Simulation summary

1. LaAuSb2 (P4/nmm): HSE06 with spin-orbit coupling E_inv (HSE06, negative for inverted bands) -2.35 eV, HSE06 band gap including spin–orbit coupling 0.00 eV